Computed values

formula & space group & functional & result \\
\hline
α-GaGeTe & - & r2SCAN+rVV10 & cell volume (hexagonal axes, Z = 6) 498.2 Å³ \\
La2GeI2 & P-3m1, trigonal & r2SCAN+rVV10 & unit cell volume (5 atoms) 188.3 Å³ \\
CuLa2Si3 & P-6m2, hexagonal & r2SCAN & cell volume 128.8 Å³; number of formula units Z 1; volume per atom 21.47 Å³ \\
BiRbS2 & P21/c, monoclinic & r2SCAN+rVV10 & volume of the unit cell (16 atoms) 459.4 Å³ \\
AgAu3 & Pmm2, orthorhombic & vdW-DF-cx & unit-cell volume (4 atoms) 68.22 Å³ \\
ZrTiWTe6 & P312 & r2SCAN+rVV10 & unit cell volume (Z = 1) 249.7 Å³ \\
Pt7Te6 & R-3m, rhombohedral & r2SCAN+D4 & conventional cell volume (hexagonal axes) 879.1 Å³; number of atoms in the cell 39 \\
Na2LiSbS4 & I-4 & LDA & conventional cell volume (16 atoms) 356.1 Å³ \\
Ni5Al4Si & P4/mmm & HSE06 & cell volume V (10 atoms) 115.6 Å³ \\
GeTe2O6 & P21/c, monoclinic & HSEsol & unit cell volume (18 atoms) 265.7 Å³; volume per atom 14.76 Å³ \\
ZnMg3O4 & P-6m2, hexagonal & r2SCAN & volume of the unit cell 88.34 Å³; number of atoms in the cell 8; volume per atom 11.04 Å³ \\
Sn4Cu3Au & P2/m, monoclinic & SevenNet-l3i5 (machine-learned potential) & conventional cell volume (Z = 1) 163.4 Å³ \\
Ru2In3Pb & Fmmm & r2SCAN & cell volume 518.6 Å³; number of atoms in the cell 24 \\
Sn2Ge3Si3 & Cm, monoclinic & LDA & unit-cell volume 387.2 Å³; number of atoms in the cell 16 \\
S8O & Pca21, orthorhombic & rev-vdW-DF2 & cell volume V (36 atoms) 826.7 Å³ \\
Ru2GdB2 & Fddd, orthorhombic & r2SCAN & unit cell volume 577.5 Å³; number of formula units Z 8 \\